We ran DFT-r2SCAN on CuAl (space group Pnma) and found that its vibrational contribution to the free energy at 50 K is 39 meV atom⁻¹, its vibrational contribution to the free energy at 100 K is 36 meV atom⁻¹, its vibrational contribution to the free energy at 200 K is 22 meV atom⁻¹, its vibrational contribution to the free energy at 298 K is -3 meV atom⁻¹, its vibrational contribution to the free energy at 600 K is -120 meV atom⁻¹ and its vibrational contribution to the free energy at 1000 K is -334 meV atom⁻¹.

When AgCd2GaO4 (space group I-42m) is calculated with DFT-r2SCAN, the vibrational contribution to the free energy at 50 K is 50 meV atom⁻¹, the vibrational contribution to the free energy at 100 K is 46 meV atom⁻¹, the vibrational contribution to the free energy at 200 K is 28 meV atom⁻¹, the vibrational contribution to the free energy at 298 K is 2 meV atom⁻¹, the vibrational contribution to the free energy at 600 K is -117 meV atom⁻¹ and the vibrational contribution to the free energy at 1000 K is -331 meV atom⁻¹.